First-principles data

[DFT-r2SCAN] Ba2Mg(BO3)2 [R-3m]: formation energy = -3.02 eV/atom
[r²SCAN + SOC] InAl3As4 [P-43m]: undoped Seebeck coefficient with scattering by density of states (900 K) = -462 μV/K
[r²SCAN+U shifted to the HSE06 gap] YFePoO6 [P-31c]: onset of direct absorption at 1 per μm = 3.02 eV, calculated onset above band gap = 0.22 eV, onset of direct absorption at 10 per μm = 3.74 eV, direct absorption at 589 nm = 0.00 per μm, efficiency of an ideal solar cell 0.5 μm thick by direct absorption = 4.1 %
[DFT-r2SCAN] U3N5 [C2/m] (remark: the magnetic order is undecided): largest atomic moment = 1.00 μB, magnetisation = 0.31 T, size of the spin polarisation at Fermi level = 100 %, lead of parallel spins over the best other order = 3 meV per magnetic atom
[DFT-r2SCAN] K2LuGaO4 [P2/m]: calculated smallest direct gap = 3.011 eV
[DFT-r2SCAN] CaTi2Sb2O [P4/mmm]: volume = 21.2 Å³/atom
[r²SCAN+rVV10] tetragonal Sn(100)/cubic La(100) interface, fit 4: work of separation = 2.12 J/m², shortest distance across = 3.14 Å, contact potential = 1.26 eV
[WC] ScZnIn2 [P4/mmm]: lowest optical phonon at the zone centre (negative if imaginary) = 92.50 cm⁻¹
[r²SCAN+rVV10] CaLaBiO [P4/nmm]: resistivity times mean free path along worst axis = 151 ×10⁻¹⁶ Ω m²
[DFT-r2SCAN] Fe2Pd4Pt3 [C2/m]: nearest neighbours (Fe–Pd) = 2.70 Å, nearest neighbours (Fe–Pt) = 2.71 Å, nearest neighbours (Pd–Pt) = 2.71 Å
[r²SCAN+U] Co2InSnO6 [R3], at 300 K: median free path (heat carriers) = 100 nm, median speed (heat carriers) = 3.3 km/s, median lifetime (heat carriers) = 24 ps
[r²SCAN+rVV10] RbYTiS4 [P21/m]: nearest neighbours (Ti–S) = 2.21 Å, nearest neighbours (Y–S) = 2.78 Å, nearest neighbours (Rb–S) = 3.21 Å
[r²SCAN+rVV10] Cs2RbYCl6 [Pmmn]: volume = 37.0 Å³/atom
[DFT-HSE06] Cd3BeSe4 [P-43m], V on Cd's site: transition level above valence band (+1/0) = 1.20 eV, transition level below conduction band (+1/0) = 0.92 eV
[r²SCAN+rVV10] C6H5N3OS [P21]: nearest neighbours (C–H) = 1.08 Å, nearest neighbours (C–O) = 1.24 Å, nearest neighbours (C–N) = 1.30 Å, nearest neighbours (N–S) = 1.64 Å
[r²SCAN shifted to the HSE06 gap] MgHF [Pmn21]: onset of direct absorption at 1 per μm = 6.72 eV, calculated onset above band gap = 0.67 eV, onset of direct absorption at 10 per μm = 6.94 eV, direct absorption at 589 nm = 0.00 per μm, efficiency of an ideal solar cell 0.5 μm thick by direct absorption = 0.0 %